Computed values

Within r²SCAN, costibite CoSbS is found to have an elastic stiffness C11 of 206 GPa, an elastic stiffness C12 of 82.3 GPa, an elastic stiffness C13 of 47.8 GPa, an elastic stiffness C22 of 218 GPa, an elastic stiffness C23 of 56.8 GPa and an elastic stiffness C33 of 273 GPa.
Within r²SCAN, Nb4C2SbP (P-6m2) is found to have an elastic stiffness C11 of 325 GPa, an elastic stiffness C12 of 118 GPa, an elastic stiffness C13 of 150 GPa, an elastic stiffness C33 of 342 GPa and an elastic stiffness C44 of 129 GPa.
Within r²SCAN+rVV10, C10H10Br2O2 (Cc, No. 9) is found to have an elastic stiffness C11 of 17.5 GPa, an elastic stiffness C12 of 8.8 GPa, an elastic stiffness C13 of 11.6 GPa, an elastic stiffness C22 of 23.6 GPa, an elastic stiffness C23 of 6.8 GPa and an elastic stiffness C33 of 18.8 GPa.
Within r²SCAN+rVV10, C11H12CoN2O4 (P-1, No. 2) is found to have an elastic stiffness C44 of 6.1 GPa, an elastic stiffness C55 of 7.4 GPa, an elastic stiffness C66 of 8.7 GPa, an elastic stiffness C14 of -1.5 GPa, an elastic stiffness C15 of 2.8 GPa and an elastic stiffness C16 of -1.2 GPa.
Within r²SCAN, SrNbAsO6 (P312, No. 149) is found to have an elastic stiffness C11 of 247 GPa, an elastic stiffness C12 of 129 GPa, an elastic stiffness C13 of 56.9 GPa, an elastic stiffness C33 of 117 GPa, an elastic stiffness C44 of 41.3 GPa and an elastic stiffness C15 of 20.0 GPa.
Within r²SCAN, LaZn6Ga2 (P4/mmm, No. 123) is found to have an elastic stiffness C11 of 160 GPa, an elastic stiffness C12 of 19.8 GPa, an elastic stiffness C13 of 69.3 GPa, an elastic stiffness C33 of 97.3 GPa, an elastic stiffness C44 of 54.9 GPa and an elastic stiffness C66 of 40.7 GPa.
Ca3La3YS8 (R-3m, No. 166) was studied in r²SCAN+rVV10, where its elastic stiffness C11 equals 116 GPa, its elastic stiffness C12 equals 36.4 GPa, its elastic stiffness C13 equals 44.0 GPa, its elastic stiffness C33 equals 90.2 GPa, its elastic stiffness C44 equals 48.0 GPa and its elastic stiffness C14 equals -15.2 GPa.
Within r²SCAN+rVV10, CsPt2Te3 (R-3m, No. 166) is found to have an elastic stiffness C11 of 75.5 GPa, an elastic stiffness C12 of 26.2 GPa, an elastic stiffness C13 of 15.0 GPa, an elastic stiffness C33 of 24.4 GPa, an elastic stiffness C44 of 10.1 GPa and an elastic stiffness C14 of -2.1 GPa.
Within r²SCAN, RhCuZn6 (Pmm2, No. 25) is found to have an elastic stiffness C11 of 237 GPa, an elastic stiffness C12 of 86.3 GPa, an elastic stiffness C13 of 85.9 GPa, an elastic stiffness C22 of 220 GPa, an elastic stiffness C23 of 87.2 GPa and an elastic stiffness C33 of 196 GPa.
Bi3InSe6 (R3m, No. 160) was studied in r²SCAN+rVV10 and r²SCAN, where its elastic stiffness C11 equals 76.3 GPa, its elastic stiffness C12 equals 38.1 GPa, its elastic stiffness C13 equals 19.3 GPa, its elastic stiffness C33 equals 35.6 GPa, its elastic stiffness C44 equals 12.8 GPa and its elastic stiffness C14 equals 1.2 GPa.
Ba8As5Se (I-4, No. 82) was studied in r²SCAN+rVV10, where its elastic stiffness C16 equals -0.1 GPa.
Within r²SCAN, Ti5NbN6 (C2/m, No. 12) is found to have an elastic stiffness C44 of 219 GPa, an elastic stiffness C55 of 217 GPa, an elastic stiffness C66 of 188 GPa, an elastic stiffness C15 of -41.5 GPa, an elastic stiffness C25 of 40.2 GPa and an elastic stiffness C35 of 0.6 GPa.
Mg2Hg (Pnma, No. 62) was studied in r²SCAN, where its elastic stiffness C44 equals 26.8 GPa, its elastic stiffness C55 equals 11.6 GPa and its elastic stiffness C66 equals 26.0 GPa.
Within r²SCAN, Sr2PtCuN (P4/mmm, No. 123) is found to have an elastic stiffness C11 of 133 GPa, an elastic stiffness C12 of 37.3 GPa, an elastic stiffness C13 of 33.9 GPa, an elastic stiffness C33 of 197 GPa, an elastic stiffness C44 of 27.0 GPa and an elastic stiffness C66 of 37.7 GPa.
Within r²SCAN, Ba2Ti7O16 (R-3, No. 148) is found to have an elastic stiffness C15 of 28.6 GPa.
Zr3Ti2Cu3 (Immm, No. 71) was studied in r²SCAN, where its elastic stiffness C11 equals 161 GPa, its elastic stiffness C12 equals 104 GPa, its elastic stiffness C13 equals 86.3 GPa, its elastic stiffness C22 equals 188 GPa, its elastic stiffness C23 equals 80.7 GPa and its elastic stiffness C33 equals 179 GPa.
Within r²SCAN, HP-Bi2O3 (P31c, No. 159) is found to have an elastic stiffness C11 of 89.2 GPa, an elastic stiffness C12 of 28.3 GPa, an elastic stiffness C13 of 8.6 GPa, an elastic stiffness C33 of 103 GPa, an elastic stiffness C44 of 28.8 GPa and an elastic stiffness C15 of 2.3 GPa.
LiUO2(AsO4)·4H2O (P4/n) was studied in r²SCAN+rVV10, where its elastic stiffness C11 equals 87.3 GPa, its elastic stiffness C12 equals 7.0 GPa, its elastic stiffness C13 equals 19.6 GPa, its elastic stiffness C33 equals 38.8 GPa, its elastic stiffness C44 equals 6.6 GPa and its elastic stiffness C66 equals 14.1 GPa.
Within r²SCAN+rVV10, BaCuScTe2S (Cmcm, No. 63) is found to have an elastic stiffness C11 of 100 GPa, an elastic stiffness C12 of 33.5 GPa, an elastic stiffness C13 of 26.7 GPa, an elastic stiffness C22 of 79.4 GPa, an elastic stiffness C23 of 37.6 GPa and an elastic stiffness C33 of 112 GPa.
MgNiCu2 (P4/mmm) was studied in r²SCAN, where its elastic stiffness C11 equals 174 GPa, its elastic stiffness C12 equals 102 GPa, its elastic stiffness C13 equals 105 GPa, its elastic stiffness C33 equals 178 GPa, its elastic stiffness C44 equals 96.8 GPa and its elastic stiffness C66 equals 86.9 GPa.
AuInSe2 (I-42m, No. 121) was studied in r²SCAN+rVV10, where its elastic stiffness C11 equals 41.4 GPa, its elastic stiffness C12 equals 38.2 GPa, its elastic stiffness C13 equals 11.8 GPa, its elastic stiffness C33 equals 39.6 GPa, its elastic stiffness C44 equals 3.3 GPa and its elastic stiffness C66 equals 41.9 GPa.
ZrNiRhIr (Pmmm, No. 47) was studied in r²SCAN, where its elastic stiffness C11 equals 325 GPa, its elastic stiffness C12 equals 165 GPa, its elastic stiffness C13 equals 192 GPa, its elastic stiffness C22 equals 332 GPa, its elastic stiffness C23 equals 151 GPa and its elastic stiffness C33 equals 342 GPa.
Within r²SCAN, MgBeSi2P4 (I-4, No. 82) is found to have an elastic stiffness C11 of 137 GPa, an elastic stiffness C12 of 59.2 GPa, an elastic stiffness C13 of 65.8 GPa, an elastic stiffness C33 of 137 GPa, an elastic stiffness C44 of 66.8 GPa and an elastic stiffness C66 of 61.8 GPa.
VWIr6 (P-6m2) was studied in r²SCAN, where its elastic stiffness C11 equals 661 GPa, its elastic stiffness C12 equals 206 GPa, its elastic stiffness C13 equals 215 GPa, its elastic stiffness C33 equals 702 GPa and its elastic stiffness C44 equals 181 GPa.
Within r²SCAN+rVV10, C12H20Si2 (C2221) is found to have an elastic stiffness C44 of 3.6 GPa, an elastic stiffness C55 of 3.6 GPa and an elastic stiffness C66 of 1.3 GPa.
La2Cu2O2TeS (P4mm) was studied in r²SCAN, where its elastic stiffness C11 equals 167 GPa, its elastic stiffness C12 equals 42.9 GPa, its elastic stiffness C13 equals 55.4 GPa, its elastic stiffness C33 equals 100 GPa, its elastic stiffness C44 equals 24.6 GPa and its elastic stiffness C66 equals 40.2 GPa.
Within r²SCAN+U and HSE06, BaCuFeF7 (Cc, No. 9) is found to have an elastic stiffness C11 of 120 GPa, an elastic stiffness C12 of 41.1 GPa, an elastic stiffness C13 of 48.0 GPa, an elastic stiffness C22 of 105 GPa, an elastic stiffness C23 of 56.4 GPa and an elastic stiffness C33 of 82.0 GPa.
Within r²SCAN, BaGa2AlGe (Imm2, No. 44) is found to have an elastic stiffness C11 of 78.7 GPa, an elastic stiffness C12 of 43.5 GPa, an elastic stiffness C13 of 44.8 GPa, an elastic stiffness C22 of 79.6 GPa, an elastic stiffness C23 of 35.8 GPa and an elastic stiffness C33 of 78.2 GPa.
HfZr3N (Cm, No. 8) was studied in r²SCAN, where its elastic stiffness C44 equals 41.3 GPa, its elastic stiffness C55 equals 65.4 GPa, its elastic stiffness C66 equals 72.7 GPa, its elastic stiffness C15 equals -1.2 GPa, its elastic stiffness C25 equals 1.1 GPa and its elastic stiffness C35 equals -1.9 GPa.
Within r²SCAN, Li2Ga2GeS6 (Fdd2, No. 43) is found to have an elastic stiffness C11 of 74.1 GPa, an elastic stiffness C12 of 20.0 GPa, an elastic stiffness C13 of 24.0 GPa, an elastic stiffness C22 of 63.2 GPa, an elastic stiffness C23 of 16.9 GPa and an elastic stiffness C33 of 48.4 GPa.
Within r²SCAN+rVV10, C7H7NO5U (P-1) is found to have an elastic stiffness C11 of 71.0 GPa, an elastic stiffness C12 of 15.0 GPa, an elastic stiffness C13 of 9.1 GPa, an elastic stiffness C22 of 26.9 GPa, an elastic stiffness C23 of 9.8 GPa and an elastic stiffness C33 of 24.3 GPa.
Within r²SCAN+rVV10, Hg2SiF5 (Cm, No. 8) is found to have an elastic stiffness C46 of 2.6 GPa.